When MnNi₃O₄ in I4/mmm is calculated with r2SCANh, the net magnetic moment is 0.00 μB per formula unit.

We ran rev-vdW-DF2 on BeTa4Te4 in Pbam and found that its net magnetic moment is 0.00 μB per formula unit.

We ran LDA on RhCu in P-6m2 and found that its net magnetic moment is 0.00 μB per formula unit.

When Fe₆SSeTe in Cm is calculated with GGA-PBEsol (remark: another spin order may be lower), the net magnetic moment is 9.35 μB per formula unit.

When Ge₂SiSr₂ in P-1 is calculated with r²SCAN, the net magnetic moment is 0.00 μB per formula unit.

We ran GGA-PBE on Hf₂N₄TiV in Cmmm (remark: another spin order may be lower) and found that its net magnetic moment is 1.04 μB per formula unit.

We ran HSE on chalcopyrite AlAs₂Ga and found that its net magnetic moment is 0.00 μB per formula unit.

We ran r²SCAN on B₂ThV in Pnma and found that its net magnetic moment is 0.00 μB per formula unit.

We ran r²SCAN on CsH₂O₄P in P2₁ and found that its net magnetic moment is 0.00 μB per formula unit.

We ran r2SCAN+rVV10 on cubic NaTaO3 in Pm-3m and found that its net magnetic moment is 0.00 μB per formula unit.

When Rh2O3(II)-type Al₂O₃ is calculated with r²SCAN, the net magnetic moment is 0.00 μB per formula unit.

When perovskite CoInO₃ in Pnma is calculated with GGA-PBE, the net magnetic moment is 0.00 μB per formula unit.

We ran r2SCAN+rVV10 on NaAs in P212121 and found that its net magnetic moment is 0.00 μB per formula unit.

When AgO₆Sr₃V in R-3c is calculated with PBE+U, the net magnetic moment is 0.00 μB per formula unit.

When kagome Fe₃Sn₂ in R-3m is calculated with PBE0, the net magnetic moment is 8.36 μB per formula unit.

When PtSe₄V in P2/m is calculated with WC (remark: another spin order may be lower), the net magnetic moment is 1.27 μB per formula unit.

We ran GGA-PBEsol on O₂Si in I-4m2 and found that its net magnetic moment is 0.00 μB per formula unit.

We ran r²SCAN on N₁₀Sc₂Zr₇ in C2/m and found that its net magnetic moment is 0.00 μB per formula unit.

We ran HSE03 on MoV3O8 in P2/m (remark: another spin order may be lower) and found that its net magnetic moment is 4.00 μB per formula unit.

We ran r2SCAN+U on KTi2F7 in Fmmm and found that its net magnetic moment is 0.00 μB per formula unit.

We ran optB86b-vdW on Li₂Se₃Sn in Cc and found that its net magnetic moment is 0.00 μB per formula unit.

We ran optB86b-vdW on FTl in P2₁3 and found that its net magnetic moment is 0.00 μB per formula unit.

We ran r²SCAN on Ca₂Pt₃ in Immm and found that its net magnetic moment is 0.00 μB per formula unit.

We ran r²SCAN on Mg₂N₈Ti₅ in C2/m and found that its net magnetic moment is 0.00 μB per formula unit.